{"formula": "YbNi2Ge", "sg": "P63/mmc", "xc": "r²SCAN", "PDOS(EF) of ytterbium 5d orbitals per eV per atom of Yb": 0.33, "PDOS(EF) of ytterbium 4f orbitals per eV per atom of Yb": 1.77, "PDOS(EF) of nickel 3d orbitals per eV per atom of Ni": 0.49, "PDOS(EF) of germanium 4s orbitals per eV per atom of Ge": 0.024, "PDOS(EF) of germanium 4p orbitals per eV per atom of Ge": 0.46}
{"formula": "CdGeCl4", "sg": "C2/m", "xc": "DFT-LDA", "remark": "doubtful: it includes the strain energy of another functional's geometry", "formation enthalpy [eV/atom]": -1.08}